First-principles data

DFT-PBEsol predicts that SnRuMg2 [P6_3/mmc] has a cell volume of 152.5 Å³ and a number of atoms in the cell of 8.
WC predicts that Sr2LiAuIn4 [Amm2] has a cell volume (16 atoms) of 406.3 Å³.
r2SCAN+D3(BJ) predicts that C18H22P2O4 [P-1] has a cell volume (46 atoms) of 447.9 Å³ and a volume per atom of 9.737 Å³.
DFT-HSE06 gives Pt2Ta2S6TeSe [Cm] a cell volume of 523.2 Å³, a number of formula units Z of 2 and a volume per atom of 21.80 Å³.
DFT-r2SCAN predicts that AgNaO2 [C2/c] has a cell volume of 237.1 Å³ and a number of atoms in the cell of 16.
PET-OMAD-S (machine-learned potential) gives Au2LiP2 [I4/mmm] a cell volume (Z = 2) of 176.5 Å³.
DFT-HSE06 predicts that B2CS [I-42d] has a cell volume (16 atoms) of 139.1 Å³.
DFT-r2SCAN gives Ga2RuTi3Ge3 [I4mm] a cell volume (18 atoms) of 276.8 Å³.
r2SCAN+rVV10 gives AgAcS2 [R-3m] a cell volume (hexagonal axes) of 403.1 Å³ and a number of formula units Z of 3.
r2SCAN+rVV10 gives AlMgSbTe [R3m] a cell volume (hexagonal axes, Z = 3) of 374.3 Å³ and a volume per atom of 31.19 Å³.
DFT (LDA) gives TiHf3CN3 [Pmmm] a cell volume (Z = 1) of 87.28 Å³ and a volume per atom of 10.91 Å³.
SOGGA predicts that TaRh3 [P63/mmc] has a cell volume (8 atoms) of 112.9 Å³ and a volume per atom of 14.11 Å³.
vdW-DF-cx gives RuPdPtNi [Pmmm] a cell volume of 53.85 Å³ and a number of atoms in the cell of 4.
r2SCAN+rVV10 predicts that TaPO2N2 [P4_322] has a cell volume (24 atoms) of 241.7 Å³ and a volume per atom of 10.07 Å³.
DFT-r2SCAN gives Ni3In2Bi2 [C2/m] a cell volume of 269.0 Å³ and a number of formula units Z of 2.
DFT-PBEsol gives AgIr7 [Fmm2] a cell volume of 459.7 Å³ and a number of formula units Z of 4.